- TlCaAl3Si5O16 [P-1], (001) surface: r²SCAN+rVV10 ΔE_ads(H₂O) with the XC functional of this run -0.61 eV